Simulation summary

When GdAg3Te3 (R-3) is calculated with r2SCAN+rVV10, the energy of formation is -0.6 eV per atom.